* Cu₂Au₈Ge (Immm): r2SCAN free-carrier plasma energy without interband screening 5.80 eV, unscreened plasma energy (minimum over polarisation directions) 5.02 eV, localized surface plasmon resonance quality factor −ε1/ε2 at 633 nm 0.93, opaque-surface solar absorptance α_sol 28 %, daylight transmission at 10 nm thickness 30 %, width of the hyperbolic region 0.00 eV
* Sc₃SnCN (P3̄m1): r2SCAN free-carrier plasma energy without interband screening 3.88 eV, unscreened plasma energy (minimum over polarisation directions) 0.26 eV, energy of the lowest plasmon mode 13.17 eV, opaque-surface solar absorptance α_sol 47 %, daylight transmission at 10 nm thickness 35 %, width of the hyperbolic region 0.37 eV
* BaRh₂In₅ (Immm): r2SCAN free-carrier plasma energy without interband screening 4.34 eV, unscreened plasma energy (minimum over polarisation directions) 3.70 eV, energy of the lowest plasmon mode 11.48 eV, localized surface plasmon resonance quality factor −ε1/ε2 at 633 nm 0.44, opaque-surface solar absorptance α_sol 39 %, daylight transmission at 10 nm thickness 33 %
* Sr₂CaSn₆ (C2/m): r2SCAN free-carrier plasma energy without interband screening 2.85 eV, unscreened plasma energy (minimum over polarisation directions) 1.85 eV, energy of the lowest plasmon mode 11.97 eV, localized surface plasmon resonance quality factor −ε1/ε2 at 633 nm 0.04, opaque-surface solar absorptance α_sol 42 %, daylight transmission at 10 nm thickness 20 %
* Y₈RhGe₃Te₄ (R3̄m): r²SCAN+rVV10 free-carrier plasma energy without interband screening 1.92 eV, energy of the lowest plasmon mode 14.95 eV, opaque-surface solar absorptance α_sol 60 %, daylight transmission at 10 nm thickness 39 %, width of the hyperbolic region 0.00 eV, interband ε2 averaged over 800–2500 nm 12
* FeGe (Pnma): r2SCAN free-carrier plasma energy without interband screening 4.20 eV, unscreened plasma energy (minimum over polarisation directions) 3.46 eV, energy of the lowest plasmon mode 19.11 eV, opaque-surface solar absorptance α_sol 44 %, daylight transmission at 10 nm thickness 25 %, width of the hyperbolic region 0.00 eV
* BaSrAu (I4mm): r²SCAN+rVV10 free-carrier plasma energy without interband screening 3.64 eV, unscreened plasma energy (minimum over polarisation directions) 3.59 eV, energy of the lowest plasmon mode 6.83 eV, localized surface plasmon resonance quality factor −ε1/ε2 at 633 nm 0.84, opaque-surface solar absorptance α_sol 43 %, daylight transmission at 10 nm thickness 51 %
* CeYBiO2 (I4mm): r2SCAN free-carrier plasma energy without interband screening 3.82 eV, unscreened plasma energy (minimum over polarisation directions) 0.35 eV, energy of the lowest plasmon mode 5.61 eV, opaque-surface solar absorptance α_sol 56 %, daylight transmission at 10 nm thickness 68 %, width of the hyperbolic region 1.00 eV
* Ca2RhPd3Sb4 (P-4m2): r2SCAN free-carrier plasma energy without interband screening 4.01 eV, unscreened plasma energy (minimum over polarisation directions) 2.30 eV, energy of the lowest plasmon mode 13.65 eV, localized surface plasmon resonance quality factor −ε1/ε2 at 633 nm 0.70, opaque-surface solar absorptance α_sol 40 %, daylight transmission at 10 nm thickness 50 %
* CoPd3 (R-3m): r2SCAN free-carrier plasma energy without interband screening 6.37 eV, unscreened plasma energy (minimum over polarisation directions) 5.10 eV, energy of the lowest plasmon mode 7.92 eV, localized surface plasmon resonance quality factor −ε1/ε2 at 633 nm 0.61, opaque-surface solar absorptance α_sol 27 %, daylight transmission at 10 nm thickness 20 %
* LaYCuSi₃ (Fmmm): r2SCAN free-carrier plasma energy without interband screening 2.91 eV, unscreened plasma energy (minimum over polarisation directions) 2.67 eV, energy of the lowest plasmon mode 14.68 eV, localized surface plasmon resonance quality factor −ε1/ε2 at 633 nm 0.05, opaque-surface solar absorptance α_sol 49 %, daylight transmission at 10 nm thickness 29 %
* K₂PdVSe₄ (Fddd): r²SCAN+rVV10 free-carrier plasma energy without interband screening 1.42 eV, unscreened plasma energy (minimum over polarisation directions) 1.14 eV, energy of the lowest plasmon mode 0.72 eV, transparency window width above the plasmon energy 0.00 eV, opaque-surface solar absorptance α_sol 73 %, daylight transmission at 10 nm thickness 51 %